{"compound": "Pb2SnCl8", "space_group": "C2/m", "method": "r2SCAN+rVV10", "ΔE_hull [meV per atom]": 32, "E_coh per atom [eV/atom]": 3.14, "density [g cm⁻³]": 4.44, "formation energy with SOC [eV/atom]": -1.244}
{"compound": "La2MnZnAs2S2", "space_group": "#115", "system": "under biaxial strain of -0.5% in the (100) plane", "method": "GGA-PBEsol", "highest spin moment of any atom [μ_B]": 3.634, "total energy per atom referenced to zero strain [meV per atom]": 0.332, "direction-averaged in-plane stress σ_ip (positive for tension) [GPa]": -0.361}